First-principles data

YGe2NbO8 (I-4m2)
functional: LDA
electron effective mass: 1.81 electron masses

C$_{30}$H$_{30}$HgN$_4$ (P$\bar{1}$)
functional: r²SCAN+rVV10
electron effective mass: 1.70 electron masses